DFT results

crystal & space group & method & mass per unit volume [g/cm3] & energy above the lowest-energy combination of other phases [meV atom⁻¹] & E_coh [eV per atom] \\
\hline
CdCa2Sb2 & No. 62 & r2SCAN & 4.83 & -41 & 3.03 \\
LiB3N & No. 164 & r2SCAN & 2.25 & 270 & 5.41 \\